Within r2SCAN meta-GGA, SrAl3 (Pmmn) is found to have an average Bader charge of Sr of 1.25 e and an average Bader charge of Al of -0.42 e.
a crystalline PtTa/a-ZrO2 stack, with 7 interfacial O atoms per nm² was studied in r²SCAN with HSE06 band edges (remark: a learned potential made the glass; doubtful), where its p-SBH equals 3.452 eV.
trigonal TaZr2SiC4 (P3m1) (+3% (11-20) biaxial strain) was studied in SCAN, where its DOS within ~0.2 eV of E_F equals 0.396 states/eV per atom.
hexagonal Ga2Au2ZrSc (P-6m2) was studied in r2SCAN meta-GGA, where its (ρλ)_max (worst transport axis) equals 25.3 ×10⁻¹⁶ Ω m².
hexagonal BaLi4 (P63/mmc) was studied in r2SCAN meta-GGA, where its L* equals 92, its a* coordinate in CIELAB color space equals -1, its b* value equals 2 and its C*_ab equals 2.
Within r2SCAN meta-GGA, trigonal Cr4Ge2CN (P-3m1) is found to have a site-resolved magnetic moment (C) of -0.07 Bohr magnetons and a site-resolved magnetic moment (N) of 0.04 Bohr magnetons.
Measurements on Ba3GeS5 (Pnma) find a band gap of 3.0 eV (orthorhombic, single crystal). Within optB88-vdW, Ba3GeS5 (Pnma) is found to have a calculated direct band gap of 2.05 eV.
Within r2SCAN meta-GGA, orthorhombic NiHf2N (Cmcm) is found to have a mean Bader basin volume V_Bader of Hf of 13.0 Å³, a mean Bader basin volume V_Bader of Ni of 16.5 Å³ and a mean Bader basin volume V_Bader of N of 12.9 Å³.